Computed values

K2CaMgF6 in Fm-3m by DFT-LDA (remark: doubtful: it includes the strain energy of another functional's geometry) -> formation enthalpy -3.5 eV atom⁻¹
ZnAlSbSe in No. 9 by HSE06 hybrid DFT -> formation enthalpy -0.5 eV atom⁻¹
HfIrSn4 in No. 125 by r2SCAN meta-GGA -> formation enthalpy -0.2 eV atom⁻¹
NaBaSiP2 in No. 69 by r2SCAN meta-GGA -> formation enthalpy -0.6 eV atom⁻¹
La2MgSnO6 in No. 148 by r2SCAN meta-GGA -> formation enthalpy -3.1 eV atom⁻¹
NaP3 in No. 166 by DFT-LDA -> formation enthalpy 0.3 eV atom⁻¹
CsCr3Se3 in No. 176 by GGA-PBE -> formation enthalpy -0.7 eV atom⁻¹
CrAl4 in No. 229, no spin by r2SCAN meta-GGA -> formation enthalpy 0.1 eV atom⁻¹ [lab value: CrAl4 (phase not stated): formation enthalpy -16.4 kcal/mol (298 K)]
Na3NXe in No. 221 by r2SCAN+rVV10 -> formation enthalpy 0.2 eV atom⁻¹
Pt2SeBr2 in No. 119 by r2SCAN+rVV10 -> formation enthalpy -0.3 eV atom⁻¹
double perovskite caesium silver antimony chloride by HSE06 hybrid DFT -> formation enthalpy -1.4 eV atom⁻¹
Cu2GaS2Br in No. 119 by r2SCAN+rVV10 -> formation enthalpy -0.6 eV atom⁻¹
NiOsO4 in No. 63 by r2SCAN meta-GGA -> formation enthalpy -1.0 eV atom⁻¹
Cs3Au4Ga in No. 59 by r2SCAN meta-GGA -> formation enthalpy -0.3 eV atom⁻¹
BaNiO2 in No. 63 by GGA-PBE -> formation enthalpy -1.8 eV atom⁻¹
Re5RuAlSi3 in No. 99 by r2SCAN meta-GGA -> formation enthalpy -0.3 eV atom⁻¹
TiWCuAl in F-43m by PET-MAD-S 1.6 (machine-learned potential) -> formation enthalpy 0.1 eV atom⁻¹
Heusler Ni2ZrGa by GGA-PBE -> formation enthalpy -0.5 eV atom⁻¹
NaLaSe2 in No. 166 by HSEsol -> formation enthalpy -2.0 eV atom⁻¹
MnFeAs in No. 216 by GGA-PBE -> formation enthalpy -0.1 eV atom⁻¹
K2Li2(SeO3)(SeO4) in P1 by r2SCAN meta-GGA -> formation enthalpy -1.6 eV atom⁻¹
ScAl3C3 in No. 166 by r2SCAN+rVV10 -> formation enthalpy -0.5 eV atom⁻¹
HgNbO3 in No. 141 by r2SCAN+rVV10 -> formation enthalpy -2.2 eV atom⁻¹
hexagonal lithium cadmium borate by r2SCAN+rVV10 -> formation enthalpy -2.2 eV atom⁻¹